Formula & Symmetry & Case & Method & Remark & Result \\
\hline
BiTeO₄ & C2 & holes & r²SCAN + SOC & - & thermopower at 600 K for a doping level of 1e+18 cm⁻³ 732 μV K⁻¹; thermopower at 600 K for a doping level of 1e+19 cm⁻³ 533 μV K⁻¹; thermopower at 600 K for a doping level of 1e+20 cm⁻³ 336 μV K⁻¹; thermopower at 600 K for a doping level of 1e+21 cm⁻³ 145 μV K⁻¹ \\
lithium hexafluoroniobate (LiNbF₆) & R-3 & conduction-band electrons & HSE06 + SOC & The electrons are so heavy that they may hop rather than move in bands, which the calculation assumes & thermopower at 600 K for a doping level of 1e+18 cm⁻³ -899 μV K⁻¹; thermopower at 600 K for a doping level of 1e+19 cm⁻³ -701 μV K⁻¹; thermopower at 600 K for a doping level of 1e+20 cm⁻³ -502 μV K⁻¹; thermopower at 600 K for a doping level of 1e+21 cm⁻³ -303 μV K⁻¹ \\
Bi₄GeSe₇ & P-3m1 & holes & HSE06 + SOC & - & thermopower at 600 K for a doping level of 1e+19 cm⁻³ 302 μV K⁻¹; thermopower at 600 K for a doping level of 1e+20 cm⁻³ 198 μV K⁻¹; thermopower at 600 K for a doping level of 1e+21 cm⁻³ 80 μV K⁻¹ \\
silver vanadium phosphorus oxide (Ag₂VO₂(PO₄)) & C2/m & conduction-band electrons & r²SCAN + SOC & The electrons are so heavy that they may hop rather than move in bands, which the calculation assumes & thermopower at 600 K for a doping level of 1e+18 cm⁻³ -796 μV K⁻¹; thermopower at 600 K for a doping level of 1e+19 cm⁻³ -598 μV K⁻¹; thermopower at 600 K for a doping level of 1e+20 cm⁻³ -399 μV K⁻¹; thermopower at 600 K for a doping level of 1e+21 cm⁻³ -197 μV K⁻¹ \\
CaSnF₆ & R-3 & holes & HSE06 + SOC & The holes are so heavy that they may hop rather than move in bands, which the calculation assumes & thermopower at 600 K for a doping level of 1e+18 cm⁻³ 931 μV K⁻¹; thermopower at 600 K for a doping level of 1e+19 cm⁻³ 732 μV K⁻¹; thermopower at 600 K for a doping level of 1e+20 cm⁻³ 534 μV K⁻¹; thermopower at 600 K for a doping level of 1e+21 cm⁻³ 336 μV K⁻¹ \\
Ag₂HgSiO₄ & Fmm2 & conduction-band electrons & HSE06 + SOC & - & thermopower at 600 K for a doping level of 1e+18 cm⁻³ -453 μV K⁻¹; thermopower at 600 K for a doping level of 1e+19 cm⁻³ -260 μV K⁻¹; thermopower at 600 K for a doping level of 1e+20 cm⁻³ -98 μV K⁻¹ \\
α-calcium borohydride & Fddd & holes & r²SCAN + SOC & - & thermopower at 600 K for a doping level of 1e+18 cm⁻³ 731 μV K⁻¹; thermopower at 600 K for a doping level of 1e+19 cm⁻³ 533 μV K⁻¹; thermopower at 600 K for a doping level of 1e+20 cm⁻³ 338 μV K⁻¹; thermopower at 600 K for a doping level of 1e+21 cm⁻³ 160 μV K⁻¹ \\
MgBe₂S₃ & Cc & holes & r²SCAN + SOC & - & thermopower at 600 K for a doping level of 1e+18 cm⁻³ 700 μV K⁻¹; thermopower at 600 K for a doping level of 1e+19 cm⁻³ 502 μV K⁻¹; thermopower at 600 K for a doping level of 1e+20 cm⁻³ 310 μV K⁻¹; thermopower at 600 K for a doping level of 1e+21 cm⁻³ 145 μV K⁻¹ \\